Computed values

Ag4Sn in I4/m by DFT (r2SCAN) => E_f 0.03 eV atom⁻¹
LaCuAuGa2 in I-4m2 by vdW-DF-cx => E_f -0.53 eV atom⁻¹
LaZn4Pd in F-43m by hybrid DFT (HSE06) => E_f -0.38 eV atom⁻¹
NaMnP in P4/nmm by DFT (r2SCAN) => E_f -0.71 eV atom⁻¹
ZrPd15Bi4 in P4/mmm by DFT (r2SCAN) => E_f -0.34 eV atom⁻¹
CsY2TlTe4 in P-6m2 by hybrid DFT (HSE06) => E_f -1.44 eV atom⁻¹
SrSnO2 in P2_1/c by DFT (r2SCAN) => E_f -2.28 eV atom⁻¹
CsAg2Sc3Te6 in C2/m by r2SCAN+rVV10 => E_f -1.14 eV atom⁻¹
chalcopyrite MgSiN2 in I-42d by DFT (r2SCAN) => E_f -1.39 eV atom⁻¹
RbK2GdV2O8 in P-3m1 by DFT (r2SCAN) => E_f -2.78 eV atom⁻¹
K2ReF7 in C2/c by DFT (r2SCAN) => E_f -2.74 eV atom⁻¹
In3AlAs3N in R3m by hybrid DFT (HSE06) => E_f -0.23 eV atom⁻¹
Hf3Au4Ge2 in P-62m by DFT (r2SCAN) => E_f -0.49 eV atom⁻¹
AgCuRhTiO4 in Pm by r2SCAN+U => E_f -1.60 eV atom⁻¹
beta-UO3 in P21 by r2SCAN+D4 => E_f -3.18 eV atom⁻¹ [experimental value: formation enthalpy -292.6 kcal/mol (β, 298 K, solution calorimetry)]
GdY2Mg3Ru2Pt in Amm2 by DFT (r2SCAN) => E_f -0.49 eV atom⁻¹
InAl4As4Sb in I-4m2 by DFT (PBEsol) => E_f -0.30 eV atom⁻¹
Y2OTe2 in C2/m by r2SCAN+rVV10 => E_f -2.39 eV atom⁻¹
Ag4SiGeS2Te4 in Cm, superlattice with a 2 + 2 repeat by optB88-vdW (remark: doubtful: it includes the strain energy of another functional's geometry) => E_f -0.07 eV atom⁻¹
Mg2TaAlB8 in P6/mmm by DFT (r2SCAN) => E_f -0.35 eV atom⁻¹
ZnGa3Sn in P21/m by DFT (r2SCAN) => E_f 0.10 eV atom⁻¹
MgY2Ag in P4mm by DFT (r2SCAN) => E_f -0.12 eV atom⁻¹
Ag2Ni2PtO6 in C2/m by r2SCAN+U => E_f -0.70 eV atom⁻¹
Na3CuAgAuC6 in Cm by PET-MAD-S 1.6 (machine-learned potential) => E_f 0.23 eV atom⁻¹
K2PtCl6-type Rb2TiCl6 by PET-OMAD-S (machine-learned potential) => E_f -1.87 eV atom⁻¹ [experimental value: formation enthalpy -1767 kJ/mol]
Mg6AgGa in I4/mmm by OFR2 => E_f -0.06 eV atom⁻¹
Sc2AlTl in Fm-3m by hybrid DFT (HSE06) => E_f -0.35 eV atom⁻¹
NaCdOF in P4/mmm by r2SCAN+rVV10 => E_f -2.12 eV atom⁻¹
ScTi4Ir5 in P4/mmm by DFT (r2SCAN) => E_f -0.96 eV atom⁻¹
Ba2AuZn3Al4 in P-4m2 by DFT (r2SCAN) => E_f -0.34 eV atom⁻¹
CdAs2PbO6 in R3 by DFT (r2SCAN) => E_f -1.15 eV atom⁻¹
Ca2CdSbP in Cmc21 by r2SCAN+rVV10 => E_f -1.01 eV atom⁻¹